Within r2SCAN + spin-orbit coupling, negative charge carriers (e⁻) in RhTeCl [C2/m] (remark: The undoped crystal's own electrons and holes change the coefficient by 10 μV/K or more up to 10¹⁹ per cm³ at 900 K, and the second set's often at heavier doping and lower temperature too. Those values hang on the gap, and on giving electrons and holes the same relaxation time. r2SCAN usually makes a gap too narrow. HSE06 gives these bands a gap of 1.63 eV) is found to have a thermopower S with 1e+18 carriers/cm³ at 300 K of -586 μV/K, a thermopower S with 1e+19 carriers/cm³ at 300 K of -389 μV/K, a thermopower S with 1e+20 carriers/cm³ at 300 K of -205 μV/K and a thermopower S with 1e+21 carriers/cm³ at 300 K of -83 μV/K.
Free holes in La4Zr3O12 [P-1] was studied in HSE06 + spin-orbit coupling, where its thermopower S with 1e+18 carriers/cm³ at 300 K equals 739 μV/K, its thermopower S with 1e+19 carriers/cm³ at 300 K equals 541 μV/K, its thermopower S with 1e+20 carriers/cm³ at 300 K equals 344 μV/K and its thermopower S with 1e+21 carriers/cm³ at 300 K equals 153 μV/K.
Within r2SCAN + spin-orbit coupling, holes in BaPt(PO4)2 [C2/m] is found to have a thermopower S with 1e+18 carriers/cm³ at 300 K of 682 μV/K, a thermopower S with 1e+19 carriers/cm³ at 300 K of 484 μV/K, a thermopower S with 1e+20 carriers/cm³ at 300 K of 285 μV/K and a thermopower S with 1e+21 carriers/cm³ at 300 K of 96 μV/K.
Within HSE06 + spin-orbit coupling, electrons in Ca2MgAs2 [Cmc21] is found to have a thermopower S with 1e+18 carriers/cm³ at 300 K of -401 μV/K, a thermopower S with 1e+19 carriers/cm³ at 300 K of -211 μV/K, a thermopower S with 1e+20 carriers/cm³ at 300 K of -67 μV/K and a thermopower S with 1e+21 carriers/cm³ at 300 K of -31 μV/K.